Simulation summary

Calculations on tetragonal Mg₂Cd₂SeS₃ [P4̄m2] with HSE06 yield a calculated band gap of 2.6 eV.